Calculated properties

NiRuIr6 [P4/mmm] was studied in r2SCAN (remark: metallic, and in good metals electrons carry most of the heat), where its B/G equals 1.63, its longitudinal speed of sound equals 5.61 km s⁻¹, its vt equals 3.26 km s⁻¹, its mean sound velocity vm equals 3.62 km s⁻¹, its Debye temperature equals 449 K and its κ_min equals 1.2 W/(m·K).

IrGe2 [I4/mcm] was studied in r2SCAN, where its 11 component of the elastic stiffness tensor in Voigt notation equals 321 GPa, its 12 component of the elastic stiffness tensor in Voigt notation equals 99.4 GPa, its 13 component of the elastic stiffness tensor in Voigt notation equals 94.0 GPa, its 33 component of the elastic stiffness tensor in Voigt notation equals 341 GPa, its 44 component of the elastic stiffness tensor in Voigt notation equals 22.4 GPa and its 66 component of the elastic stiffness tensor in Voigt notation equals 84.7 GPa.

Within r²SCAN+rVV10 with HSE06 band edges, V(P) in Ca8AsP3I4 [R-3m] (growth conditions most conducive to defect formation) (remark: further charges may be stable) is found to have an energy of formation for net charge +3 with the electron chemical potential at the VBM of -2.23 eV, an energy of formation for net charge +2 with the electron chemical potential at the VBM of -2.30 eV and an energy of formation for net charge +1 with the electron chemical potential at the VBM of -1.35 eV.

Within r2SCAN, ordered Ga0.4Al0.6As0.8Sb0.2 [R3m] is found to have a lowest Γ-point phonon frequency excluding acoustic modes (imaginary reported as negative) of 43.89 cm⁻¹, a Tr(κL)/3 at room temperature of 31.48 W/(m·K), a lattice thermal conductivity perpendicular to the c axis at room temperature of 36.31 W/(m·K), a c-axis phonon thermal conductivity κph at room temperature of 21.83 W/(m·K) and an orientation-averaged phonon thermal conductivity at room temperature for isotopically pure material of 32.03 W/(m·K).